Simulation summary

With AM05, we obtain for the Ca-Ga compound CaGa2 (Fd-3m) a cell volume of 481.9 Å³ and a number of atoms in the cell of 24.
Calculations on Ti5Ge4 (titanium germanide) (P41212) with r²SCAN yield a unit cell volume of 576.0 Å³, a number of formula units Z of 4 and a volume per atom of 16.00 Å³.